1. HfCuNaS₃ (Cmcm, orthorhombic): r2SCAN + spin-orbit coupling spin-orbit-induced spin splitting in the valence band 0.00 meV, α (VB spin splitting) 0.00 eV Å, spin-orbit-induced spin splitting in the conduction band 0.00 meV, conduction-band spin-splitting coefficient α 0.00 eV Å
2. CrBaO₄ (Cmcm, orthorhombic): r2SCAN + spin-orbit coupling spin-orbit-induced spin splitting in the valence band 0.00 meV, α (VB spin splitting) 0.00 eV Å, spin-orbit-induced spin splitting in the conduction band 0.00 meV, conduction-band spin-splitting coefficient α 0.00 eV Å
3. Pb₂KSbCl₈ (P2/m, monoclinic): r2SCAN + spin-orbit coupling spin-orbit-induced spin splitting in the valence band 0.00 meV, α (VB spin splitting) 0.00 eV Å, spin-orbit-induced spin splitting in the conduction band 0.00 meV, conduction-band spin-splitting coefficient α 0.00 eV Å
4. C₄H₁₂N₁₈O₄Zn (P2₁/c, monoclinic): r2SCAN + spin-orbit coupling spin-orbit-induced spin splitting in the valence band 0.00 meV, α (VB spin splitting) 0.00 eV Å, spin-orbit-induced spin splitting in the conduction band 0.00 meV, conduction-band spin-splitting coefficient α 0.00 eV Å
5. C₁₂H₂₀ClN₅ (P1̄, triclinic): r2SCAN + spin-orbit coupling spin-orbit-induced spin splitting in the valence band 0.00 meV, α (VB spin splitting) 0.00 eV Å, spin-orbit-induced spin splitting in the conduction band 0.00 meV, conduction-band spin-splitting coefficient α 0.00 eV Å
6. Ba₂UO₁₀P₂ (P1̄, triclinic): r2SCAN + spin-orbit coupling spin-orbit-induced spin splitting in the valence band 0.00 meV, α (VB spin splitting) 0.00 eV Å, spin-orbit-induced spin splitting in the conduction band 0.00 meV, conduction-band spin-splitting coefficient α 0.00 eV Å
7. PtScLiSi (F4̄3m, cubic): r2SCAN + spin-orbit coupling spin-orbit-induced spin splitting in the valence band 38 meV, spin-orbit-induced spin splitting in the conduction band 0.00 meV
8. In3SbS6 (P21/m): r2SCAN + spin-orbit coupling spin-orbit-induced spin splitting in the valence band 0.00 meV, α (VB spin splitting) 0.00 eV Å, spin-orbit-induced spin splitting in the conduction band 0.00 meV, conduction-band spin-splitting coefficient α 0.00 eV Å
9. AuKGeS₃ (P2₁/c, monoclinic): r2SCAN + spin-orbit coupling spin-orbit-induced spin splitting in the valence band 0.00 meV, α (VB spin splitting) 0.00 eV Å, spin-orbit-induced spin splitting in the conduction band 0.00 meV, conduction-band spin-splitting coefficient α 0.00 eV Å
10. ZrAg₂Cs₂Se₄ (C222, orthorhombic): r2SCAN + spin-orbit coupling spin-orbit-induced spin splitting in the valence band 17 meV, α (VB spin splitting) 0.09 eV Å, spin-orbit-induced spin splitting in the conduction band 0.00 meV, conduction-band spin-splitting coefficient α 0.11 eV Å
11. HfSrF₆ (Cmme, orthorhombic): r2SCAN + spin-orbit coupling spin-orbit-induced spin splitting in the valence band 0.00 meV, α (VB spin splitting) 0.00 eV Å, spin-orbit-induced spin splitting in the conduction band 0.00 meV, conduction-band spin-splitting coefficient α 0.00 eV Å
12. Ca2(SO3)(SO4) (P-1): r2SCAN + spin-orbit coupling spin-orbit-induced spin splitting in the valence band 0.00 meV, α (VB spin splitting) 0.00 eV Å, spin-orbit-induced spin splitting in the conduction band 0.00 meV, conduction-band spin-splitting coefficient α 0.00 eV Å
13. ZrSb(PO4)3 (R3c): r2SCAN + spin-orbit coupling spin-orbit-induced spin splitting in the valence band 0.00 meV, spin-orbit-induced spin splitting in the conduction band 0.00 meV
14. MgN₂H₆Cl₂ (C2/m, monoclinic): r2SCAN + spin-orbit coupling spin-orbit-induced spin splitting in the valence band 0.00 meV, α (VB spin splitting) 0.00 eV Å, spin-orbit-induced spin splitting in the conduction band 0.00 meV, conduction-band spin-splitting coefficient α 0.00 eV Å
15. Ga₂MgSiN₄ (I4̄2m, tetragonal): r2SCAN + spin-orbit coupling spin-orbit-induced spin splitting in the valence band 0.00 meV, spin-orbit-induced spin splitting in the conduction band 0.00 meV
16. Zn₂Ba₂As₂O (C2/m, monoclinic): r2SCAN + spin-orbit coupling spin-orbit-induced spin splitting in the valence band 0.00 meV, α (VB spin splitting) 0.00 eV Å, spin-orbit-induced spin splitting in the conduction band 0.00 meV, conduction-band spin-splitting coefficient α 0.00 eV Å
17. Ca2MgV2O8·2H2O (P-1): r2SCAN + spin-orbit coupling spin-orbit-induced spin splitting in the valence band 0.00 meV, α (VB spin splitting) 0.00 eV Å, spin-orbit-induced spin splitting in the conduction band 0.00 meV, conduction-band spin-splitting coefficient α 0.00 eV Å
18. SrCs₂Cl₄ (Pbam, orthorhombic): r2SCAN + spin-orbit coupling spin-orbit-induced spin splitting in the valence band 0.00 meV, α (VB spin splitting) 0.00 eV Å, spin-orbit-induced spin splitting in the conduction band 0.00 meV, conduction-band spin-splitting coefficient α 0.00 eV Å
19. C₁₀H₈F₃NO (P1̄, triclinic): r2SCAN + spin-orbit coupling spin-orbit-induced spin splitting in the valence band 0.00 meV, α (VB spin splitting) 0.00 eV Å, spin-orbit-induced spin splitting in the conduction band 0.00 meV, conduction-band spin-splitting coefficient α 0.00 eV Å
20. Ag₆Cs₄S₅ (P31m, trigonal): r2SCAN + spin-orbit coupling spin-orbit-induced spin splitting in the valence band 0.00 meV, spin-orbit-induced spin splitting in the conduction band 0.00 meV
21. KScGeTe3 (P21/m): r2SCAN + spin-orbit coupling spin-orbit-induced spin splitting in the valence band 0.00 meV, α (VB spin splitting) 0.00 eV Å, spin-orbit-induced spin splitting in the conduction band 0.00 meV, conduction-band spin-splitting coefficient α 0.00 eV Å